{"compound": "Mg2YbSb2", "space_group": "P-3m1", "system": "valence-band holes", "method": "HSE06 with spin–orbit coupling", "maximum PF/τ at 300 K [×10¹⁰ W/(m K² s)]": 2.3, "maximum PF/τ at 600 K [×10¹⁰ W/(m K² s)]": 6.7, "maximum PF/τ at 900 K [×10¹⁰ W/(m K² s)]": 10}
{"compound": "Be2PuNaH8", "space_group": "P-3", "method": "r²SCAN", "saturation magnetization [T]": 0.46, "Fermi-level spin polarization [%]": 100}
{"compound": "CoNiCsCl6", "space_group": "P312", "method": "r²SCAN+U+rVV10", "in-plane (ab) hole effective mass [m_0]": 4.8, "c-axis hole effective mass [m_0]": 14}
{"compound": "Sm2TlF7", "space_group": "Cmmm", "method": "r²SCAN", "remark": "4f levels left out", "formation energy relative to the convex hull [meV/atom]": 78, "calculated density [g/cm³]": 5.73, "ΔH_f (incl. SOC) [eV/atom]": -3.869}
{"compound": "Ba2CmTiO6", "space_group": "Fm-3m", "method": "r²SCAN", "abs(m_s) on Cm (SOC) [μ_B]": 5.45, "net spin moment with SOC [μB per formula unit]": 5.82}
{"compound": "SiH4", "space_group": "C2/c", "system": "pressure: 6 GPa", "method": "HSE06+D3", "calculated band gap E_g [eV]": 5.32}
{"compound": "NbLaO4", "space_group": "Cmc21", "system": "temperature: 300 K", "method": "r²SCAN", "third-order force as a percentage of the second-order force for classical thermal displacements": 15}
{"compound": "AgMgPuCl6", "space_group": "P-31c", "method": "r²SCAN+U", "magnetic moment per atom [Bohr magnetons per atom]": 0.56}
{"compound": "WRu3", "space_group": "Pm-3m", "method": "r²SCAN+SOC", "D(E) averaged from about 0.2 eV below to about 0.2 eV above E_F [states/eV per atom]": 0.844, "average band velocity magnitude at E_F [10⁵ m/s]": 5.073, "structural energy difference relative to the P63/mmc form [meV/atom]": 39.88}
{"compound": "IrNi2Mn", "space_group": "P4/mmm", "method": "r²SCAN with spin–orbit coupling", "spin-only saturation magnetization μ₀M_s [T]": 1.13}
{"compound": "filled skutterudite Os4ThAs12", "method": "HSE06 with spin–orbit coupling", "intrinsic thermopower at 600 K [μV/K]": 250, "intrinsic thermopower at 900 K [μV/K]": 197}
{"compound": "Sc8P3OS3", "space_group": "R-3m", "method": "r²SCAN", "average atomic basin volume of scandium from Bader analysis [Å^3]": 12.2, "average atomic basin volume of phosphorus from Bader analysis [Å^3]": 27.9, "average atomic basin volume of oxygen from Bader analysis [Å^3]": 14.7, "average atomic basin volume of sulfur from Bader analysis [Å^3]": 25.9}
{"compound": "SnInMnCl5", "space_group": "C2/c", "method": "HSE06", "highest Mn on-site moment magnitude within atom-centered spheres [μ_B]": 4.35}
{"compound": "Ga2Sb2Te5Se", "space_group": "Cm", "method": "B3PW91", "calculated smallest valence-to-conduction band gap at the same k-point [eV]": 1.479}
{"compound": "YNb3C3", "space_group": "Cm", "method": "r²SCAN", "volume per atom [Å3/atom]": 13.9}
{"compound": "CdS", "space_group": "P63mc", "system": "S_i", "method": "r²SCAN+rVV10 with HSE06 band edges", "charge-state transition level (+1/+2) referenced to the VBM [eV]": 0.27, "charge-state transition level (+1/+2) under the CBM [eV]": 1.90, "charge-state transition level (0/+1) referenced to the VBM [eV]": 0.60, "charge-state transition level (0/+1) under the CBM [eV]": 1.57}
{"compound": "Rb8Au3OBr3", "space_group": "R-3m", "method": "r²SCAN+rVV10", "formation energy relative to the convex hull [meV/atom]": 69, "cohesive energy E_c [eV/atom]": 2.76, "calculated density [g/cm³]": 4.10, "ΔH_f (incl. SOC) [eV/atom]": -1.037}
{"compound": "Ba3B2Sn3O12", "space_group": "P-62m", "method": "PBEsol", "VRH shear modulus G [GPa]": 46.56, "VRH-averaged elastic modulus E [GPa]": 125.4, "C11 [GPa]": 215.2, "C12 [GPa]": 96.64, "C13 [GPa]": 93.30}
{"compound": "K2AmCl6", "space_group": "P21/c", "method": "r²SCAN+rVV10", "formation energy relative to the convex hull [meV/atom]": 35, "cohesive energy E_c [eV/atom]": 3.50, "calculated density [g/cm³]": 3.35, "ΔH_f (incl. SOC) [eV/atom]": -2.168}
{"compound": "NiFeYSi2", "space_group": "I-4m2", "method": "r²SCAN with spin–orbit coupling", "magnetocrystalline anisotropy constant [MJ/m³]": -0.38, "MCA energy [meV per magnetic atom]": -0.18}
{"compound": "SnHgS", "space_group": "P21/m", "method": "HSE06 with spin–orbit coupling", "thermoelectric power of the undoped crystal along its lowest-resistivity direction at 300 K [μV/K]": 81, "thermoelectric power of the undoped crystal along its lowest-resistivity direction at 600 K [μV/K]": 97, "thermoelectric power of the undoped crystal along its lowest-resistivity direction at 900 K [μV/K]": 83, "300 K undoped thermopower along the axis of second-highest σ [μV/K]": -20, "600 K undoped thermopower along the axis of second-highest σ [μV/K]": -56, "900 K undoped thermopower along the axis of second-highest σ [μV/K]": -87}
{"compound": "SnZnCu2S4", "space_group": "Pmn21", "system": "Sn_Zn", "method": "r²SCAN with HSE06 band edges", "remark": "further charges may be stable", "charge-state transition level (+1/+2) referenced to the VBM [eV]": 0.48, "charge-state transition level (+1/+2) under the CBM [eV]": 0.74, "charge-state transition level (0/+1) referenced to the VBM [eV]": 0.69, "charge-state transition level (0/+1) under the CBM [eV]": 0.53}
{"compound": "Ti2O(0001)/rhombohedral Ga2O3(0001) stack", "method": "r²SCAN+rVV10 with HSE06 band edges", "remark": "this method failed a lab check: a barrier's change between two metals on one substrate", "n-SBH [eV]": 0.26, "p-SBH [eV]": 4.38}
{"compound": "RbB3O5", "space_group": "P212121", "method": "r²SCAN shifted to the HSE06 gap", "n_a(589 nm)": 1.54, "refractive index along the b axis at 589 nm": 1.58, "refractive index at 589 nm for light polarized along c": 1.54}